{"formula": "Nb₅Sn(112̄0)", "sg": "P3̄m1, trigonal", "xc": "r2SCAN meta-GGA", "work function φ [eV]": 4.30}
{"formula": "Pb₂ScBiO₆", "sg": "R3̄, rhombohedral", "xc": "TASK", "CBM effective mass [m₀]": 0.57}
{"formula": "TaMoS2Se2", "sg": "Pmc21", "case": "sheet, 1 layer", "xc": "r2SCAN+rVV10", "cleavage energy Ecl [J/m^2]": 0.37}
{"formula": "SrUO₂(TeO₃)₂", "sg": "C2/m, monoclinic", "xc": "r2SCAN+rVV10", "computed VBM–CBM gap [eV]": 2.44}
{"formula": "monoclinic ZrO2", "sg": "P21/c", "measured": "thermal conductivity = 7.1 W/(m K) (monoclinic, ceramic, 298 K, undoped)", "xc": "r2SCAN meta-GGA", "lowest zone-center optical phonon frequency (negative if imaginary) [cm-1]": 102.7, "orientation-averaged phonon thermal conductivity at 300 K [W/mK]": 10.49, "mean phonon thermal conductivity κph at 300 K, excluding phonon-isotope scattering [W/mK]": 10.60}
{"formula": "PbCdSe₂", "sg": "P3m1, trigonal", "xc": "DFT (PBEsol)", "average volume per atom [Å³/atom]": 32.6}
{"formula": "HfSeS", "sg": "P2₁/m, monoclinic", "xc": "r2SCAN+rVV10 shifted to the HSE06 gap", "computed absorption onset relative to the band gap [eV]": 0.90, "absorption threshold for vertical transitions at α = 10 μm⁻¹ [eV]": 2.46, "direct absorption coefficient at 589 nm [per μm]": 0.31, "ideal PCE at 0.5 μm absorber thickness (direct transitions only) [%]": 11.4}
{"formula": "ScIrSn", "sg": "P6₃/mmc, hexagonal", "xc": "r2SCAN meta-GGA", "mean interband ε″ (800–2500 nm)": 17}